Computed values

| Crystal | Symmetry | Theory | ρph(300 K) along the best-conducting direction (r2SCAN) [μΩ cm] | Resistivity ratio of the least conductive to the most conductive direction at the r2SCAN level | Phonon-limited resistivity at 77 K from the Ziman formula (r2SCAN) [μΩ cm] | Phonon-limited (1/ρ)(dρ/dT) at T = 300 K [% per K] | Drude momentum relaxation time at T = 300 K calculated with r²SCAN [fs] | r2SCAN plasma frequency [eV] |
|---|---|---|---|---|---|---|---|---|
| TiCoRhBe | F-43m | r²SCAN | 11.00 | 1 | 1.24 | 0.41 | 138.3 | 1.79 |